Computed values

bixbyite In2O3 (Ia-3), interstitial F next to interstitial F | PBE0 (remark: F_i–F_i can rearrange into a lower defect) | double acceptor level (-1/-2) above E_v 1.78 eV